DFT results

Calculations on tetragonal CdAlInSe4 (#82) with HSE (remark: doubtful: it includes the strain energy of another functional's geometry) yield an E_mix (ref. CdAl2Se4 and CdIn2Se4, both I-4) of 0.855 meV/atom.